AMSET without the carriers' screening of phonons (r2SCAN's bands fitted to HSE06's, with spin-orbit coupling) gives CdAlSbS (R3m, #160) a relative contribution of polar optical phonons to hole scattering in the pure crystal at 300 K of 93 %, an AMSET p-type PF_best/PF_worst at 300 K and the optimal doping for the best axis of 16.3, an AMSET best-axis power factor S²σ at optimal hole doping at 300 K of 7.7 μW/(cm K²), a p-type conductivity at p = 10¹⁹ cm⁻³ and 300 K (AMSET) of 150 S/cm and a hole drift mobility μ computed using AMSET at a carrier density of 10¹⁹ cm⁻³ and 300 K of 94 cm² V⁻¹ s⁻¹.
AMSET (r2SCAN's bands fitted to HSE06's, with spin-orbit coupling) predicts that KBiTi₂O₆ (I4mm, #107) (temperature: 300, bands: hse06, carriers: holes, doping: 19) has a relative contribution of polar optical phonons to hole scattering in the pure crystal at 300 K of 55 %, a hole POP scattering rate at 300 K (undoped crystal) of 124.6 per ps, a p-type conductivity at p = 10¹⁹ cm⁻³ and 300 K (AMSET) of 21 S/cm and a thermoelectric power from AMSET for 10¹⁹ holes/cm³ at 300 K of 329 uV/K.
AMSET without the carriers' screening of phonons (r2SCAN's bands fitted to HSE06's, with spin-orbit coupling) gives SnS (P213) (temperature: 300, bands: hse06, carriers: holes, doping: 19) a relative contribution of polar optical phonons to hole scattering in the pure crystal at 300 K of 82 % and a p-type conductivity at p = 10¹⁹ cm⁻³ and 300 K (AMSET) of 19 S/cm.